Computed values

Crystal & Space group & Functional & Result \\
\hline
Nb$_{3}$TaSb$_{4}$ & Pmm2 & WC & cell volume 169.1 Å³; number of formula units Z 1; volume per atom 21.13 Å³ \\
Zr$_{8}$NS$_{2}$ & C2/m & r2SCAN meta-GGA & unit-cell volume 415.6 Å³; number of atoms in the cell 22 \\